formula & space group & system & functional & remark & result \\
\hline
Zn$_2$SnSiAs$_4$ & I$\bar{4}$, no. 82 & C at the As position & HSE06 & - & (0/-) charge transition level above the VBM 0.02 eV; (0/-) charge transition level below the CBM 1.34 eV \\
Sr$_2$Zn$_2$O$_2$SeS & P3m1, no. 156 & La at the Sr position, on the 1a site, fractional coordinates 0, 0, 0 & HSE06 & - & (+/0) charge transition level above the VBM 3.07 eV; (+/0) charge transition level below the CBM 0.03 eV \\
V$_2$O$_3$(SeO$_3$)$_2$ & P2$_1$/c, no. 14 & Si at the vanadium position, reduced coordinates (0.04, 0.17, 0.43), position 4e & DD-RSH-CAM & - & (+/0) charge transition level above the VBM 1.84 eV; (+/0) charge transition level below the CBM 2.82 eV; (0/-) charge transition level above the VBM 2.59 eV; (0/-) charge transition level below the CBM 2.07 eV \\
calcite-type zinc(II) carbonate & - & O vacancy & r2SCAN with HSE06 band edges & - & (2+/+) charge transition level above the VBM 2.26 eV; (2+/+) charge transition level below the CBM 3.57 eV; (+/0) charge transition level above the VBM 2.46 eV; (+/0) charge transition level below the CBM 3.37 eV; (0/-) charge transition level above the VBM 4.85 eV; (0/-) charge transition level below the CBM 0.97 eV \\
Sr$_2$BiV$_3$O$_{11}$ & P$\bar{1}$, no. 2 & La at the Sr position, on the 2i (0.15, 0.25, 0.48) site & HSE06 & further charges may be stable & (+/0) charge transition level above the VBM 2.94 eV; (+/0) charge transition level below the CBM 1.11 eV \\
KGeH3 & P21/m & H vacancy, site 2e at 0.72 0.25 0.84 & r2SCAN with HSE06 band edges & From another starting structure this defect rearranged the whole cell, so a lower form exists, its energies are upper limits, and its levels may be wrong & (+/0) charge transition level above the VBM 0.77 eV; (+/0) charge transition level below the CBM 2.34 eV; (0/-) charge transition level above the VBM 2.20 eV; (0/-) charge transition level below the CBM 0.92 eV \\
bixbyite In2O3 & Ia-3 & interstitial As & DD-RSH-CAM & - & (+/0) charge transition level above the VBM 3.67 eV; (+/0) charge transition level below the CBM 0.03 eV \\
Hf3ZrO8 & P1 & interstitial Zr & HSE06 & further charges may be stable & (+/0) charge transition level above the VBM 4.13 eV; (+/0) charge transition level below the CBM 1.65 eV \\